Calculated properties

HSEsol run on ScMo5 (C2/m, No. 12) finished: unit cell volume (12 atoms) = 188.8 Å³
r2SCAN meta-GGA run on CaNi3Cu2 (P6/mmm) finished: unit cell volume = 82.56 Å³, number of atoms in the cell = 6
DFT (PBEsol) run on SmPdP (P63/mmc) finished: unit cell volume (Z = 2) = 117.2 Å³, volume per atom = 19.53 Å³
r2SCAN meta-GGA run on titanium dioxide (TiO2) (P42/nmc, No. 137) finished: unit cell volume = 59.01 Å³, number of atoms in the cell = 6
r2SCAN meta-GGA run on YSc2Pt (Cmcm, No. 63) finished: unit cell volume = 382.2 Å³, number of atoms in the cell = 16
optB88-vdW run on Pb3SSe2 (C2/c, No. 15) finished: unit cell volume (Z = 4) = 707.5 Å³, volume per atom = 29.48 Å³
PET-OMat-S (machine-learned potential) run on B2 Mo0.5W0.5 finished: unit cell volume (2 atoms) = 31.95 Å³
r2SCAN meta-GGA run on PbCrO(BO3) (Pnma, No. 62) finished: unit cell volume (28 atoms) = 341.0 Å³
PET-MAD-S 1.6 (machine-learned potential) run on AuCuGa2O4 (P-6m2, No. 187) finished: unit cell volume (8 atoms) = 91.86 Å³, volume per atom = 11.48 Å³
r2SCAN+U run on manganese(III) phosphate (MnPO4) (Pnma, No. 62) finished: unit cell volume (24 atoms) = 276.7 Å³
DFT (PBEsol) run on V2CoNiSi2 (R-3m) finished: unit cell volume (hexagonal axes, 18 atoms) = 240.9 Å³, volume per atom = 13.38 Å³
r2SCAN meta-GGA run on ordered Ga0.25Al0.75N (P63mc, No. 186) finished: unit cell volume = 170.4 Å³, number of atoms in the cell = 16
DFT (PBE) run on NaZn4Bi3 (R-3m, No. 166) finished: unit cell volume (hexagonal axes, Z = 3) = 662.4 Å³
r2SCAN meta-GGA run on Ba4Fe3HfO12 (Im-3) finished: unit cell volume (40 atoms) = 518.8 Å³
DFT (PBEsol) run on Ru2CuAl (P4mm, No. 99) finished: unit cell volume (Z = 1) = 51.51 Å³
r2SCAN meta-GGA run on GeSe2S (P212121, No. 19) finished: unit cell volume (16 atoms) = 449.1 Å³
r2SCAN meta-GGA run on Ti4CoAg (P4/mmm, No. 123) finished: unit cell volume = 94.56 Å³, number of formula units Z = 1
DFT (PBEsol) run on Na3Cu3P2S8 (P1, No. 1) finished: unit cell volume (Z = 1) = 317.1 Å³, volume per atom = 19.82 Å³
rigid-ion Morse (force field) run on MgTiO3 (C2/m) (remark: doubtful: it relaxed to a cell whose proportions differ from the given one's by over 8%) finished: unit cell volume (Z = 4) = 231.1 Å³
PET-MAD-S 1.6 (machine-learned potential) run on Sc4ZrZn (P4/mmm, No. 123) finished: unit cell volume = 137.0 Å³, number of atoms in the cell = 6
r2SCAN meta-GGA run on ScThN2 (R-3m, No. 166) finished: unit cell volume (hexagonal axes, 12 atoms) = 172.7 Å³
r2SCAN+rVV10 run on BaZnAlI7 (P1, No. 1) finished: unit cell volume = 858.6 Å³, number of atoms in the cell = 20
DFT (PBE) run on bismuth-IV finished: unit cell volume = 518.9 Å³, number of atoms in the cell = 16
DFT (PBEsol) run on Cs2SnBrCl5 (I4mm) finished: unit cell volume (18 atoms) = 568.5 Å³
r2SCAN meta-GGA run on NiAl2 (I4/mcm, No. 140) finished: unit cell volume = 162.9 Å³, number of formula units Z = 4
r2SCAN meta-GGA run on Na2LiCoH6 (P-3m1) finished: unit cell volume = 103.8 Å³, number of atoms in the cell = 10
r2SCAN meta-GGA run on AlTiN (P-3m1) finished: unit cell volume (6 atoms) = 70.26 Å³, volume per atom = 11.71 Å³
PET-OMAD-S (machine-learned potential) run on V3MoSi2 (Cmmm, No. 65) finished: unit cell volume = 157.5 Å³, number of atoms in the cell = 12
HISS run on ordered Hg0.4Zn0.6S0.2Te0.8 (R3m, No. 160) finished: unit cell volume (hexagonal axes, 30 atoms) = 870.2 Å³, volume per atom = 29.01 Å³
r2SCAN+rVV10 run on Pb5Po2S3 (R-3m) finished: unit cell volume (hexagonal axes, 30 atoms) = 907.8 Å³, volume per atom = 30.26 Å³
PET-OMat-S (machine-learned potential) run on FeCo4Al3 (P4/mmm, No. 123) finished: unit cell volume (Z = 1) = 92.96 Å³
optB88-vdW run on Ga2SeI4 (I4/mmm, No. 139) finished: unit cell volume (Z = 2) = 532.6 Å³